| formula | space group | method | result |
|---|---|---|---|
| BaTi₂O₅ | No. 5 | DFT-HSE06 | conventional cell volume (48 atoms) 610.1 Å³; volume per atom 12.71 Å³ |
| BaSrZr₂O₆ | No. 38 | MACE-MPA-0+D3(BJ) (machine-learned potential) | volume of the unit cell 297.4 Å³; number of formula units Z 2 |